DFT results

Q: What does BSE on r²SCAN give for kesterite-type Cu₂ZnGeS₄ (element: S)?
A: The depth of the S K edge's first peak under the conduction band by the Bethe-Salpeter equation is 0.6 eV and the linear dichroism of the S K edge is 0.02 Mb.